Q: What does HISS give for Ge6SiC (R3m) (+1% uniaxial strain along [0001], other dimensions held)?
A: The computed electronic band gap is 0.0 eV.

Q: What does hybrid DFT (HSE06) give for triclinic C₂₂H₁₆Ag₄N₁₄O₁₂ (P-1, No. 2)?
A: The computed electronic band gap is 3.8 eV.

Task: estimate the hybrid DFT (HSE06) result for a chemically disordered alloy of Cd₀.₇₅Zn₀.₂₅TiO₃ (R-3, No. 148).
Answer: computed electronic band gap 4.7 eV

Task: estimate the hybrid DFT (HSE06) result for rhombohedral BaCuO₂ (R-3m, No. 166).
Answer: computed electronic band gap 1.6 eV